antiperovskite Ca3SnO (space group Pm-3m, #221) was studied in r2SCAN, where its vibrational entropy (50 K) equals 12.5 J/(mol K), its vibrational entropy (100 K) equals 47.5 J/(mol K), its vibrational entropy (200 K) equals 109.5 J/(mol K), its vibrational entropy (298 K) equals 153.5 J/(mol K), its vibrational entropy (600 K) equals 236.5 J/(mol K) and its vibrational entropy (1000 K) equals 299.5 J/(mol K).